Simulation summary

| formula | space group | case | theory | zero-phonon line (ZPL) for hole capture at q = -1 [eV] | lattice reorganization energy λ (h⁺ capture, initial q = -1) [eV] | emission maximum assuming radiative hole capture by a center of charge -1 [eV] | emission FWHM at 300 K for hole capture in charge state -1 [eV] |
|---|---|---|---|---|---|---|---|
| tetragonal lithium cyanamide (Li2CN2) | I4/mmm | Cd(Li) defect | r2SCAN with HSE06 band edges | 2.85 | 1.43 | 1.42 | 0.70 |